At the r2SCAN meta-GGA level, BaIr2O6 [R3] shows a normalized volume derivative of the magnetic moment, (V/M)(dM/dV) of 1.08 and a modulus of hydrostatic compression of 89.4 GPa.
At the r2SCAN meta-GGA level, Ti4MoCu [P4/mmm] shows a normalized volume derivative of the magnetic moment, (V/M)(dM/dV) of 8.14 and a modulus of hydrostatic compression of 130 GPa.
At the r2SCAN meta-GGA level, V3GaAl [C2/m] shows a normalized volume derivative of the magnetic moment, (V/M)(dM/dV) of 2.76 and a modulus of hydrostatic compression of 118 GPa.
According to r2SCAN meta-GGA, Y2Ti2GeSi [P4mm] has a normalized volume derivative of the magnetic moment, (V/M)(dM/dV) of 0.48 and a modulus of hydrostatic compression of 92.5 GPa.
According to r2SCAN meta-GGA, GdCoSi2 [Cmcm] has a normalized volume derivative of the magnetic moment, (V/M)(dM/dV) of 0.26 and a modulus of hydrostatic compression of 128 GPa.
At the r2SCAN meta-GGA level, Zr2CoPTe [P6_3/mmc] shows a normalized volume derivative of the magnetic moment, (V/M)(dM/dV) of 0.92 and a modulus of hydrostatic compression of 129 GPa.
At the r2SCAN meta-GGA level, Zr3NbAl2 [P-3m1] shows a normalized volume derivative of the magnetic moment, (V/M)(dM/dV) of 5.76 and a modulus of hydrostatic compression of 117 GPa.
At the r²SCAN+rVV10 level, Y3InO [P1] shows a normalized volume derivative of the magnetic moment, (V/M)(dM/dV) of 1.41 and a modulus of hydrostatic compression of 55.5 GPa.